{"compound": "Ba18AgN6F17", "space_group": "P1", "method": "r2SCANh", "net magnetization [μ_B/atom]": 0.00}
{"compound": "Ag7CuF12", "space_group": "P-1", "method": "r2SCAN+U", "net magnetization [μ_B/atom]": 0.00}
{"compound": "ZrTi2Co", "space_group": "Cmcm", "method": "r2SCAN", "net magnetization [μ_B/atom]": 0.00}
{"compound": "Ba3FeSn2O9", "space_group": "P-3m1", "system": "at 10 GPa", "method": "PBEsol", "net magnetization [μ_B/atom]": 0.27}